formula & space group & theory & energy above the ground-state hull [meV atom⁻¹] & cohesive energy per atom [eV atom⁻¹] & DOS at E$_F$ [per eV per atom] & unenhanced Sommerfeld coefficient γ [mJ/(mol K²)] & density [g/cm³] & formation energy per atom including spin-orbit coupling [eV atom⁻¹] \\
\hline
RbKTl2Pb2 & P4mm & r²SCAN & 1 & 2.14 & 0.25 & 3.48 & 6.95 & -0.288 \\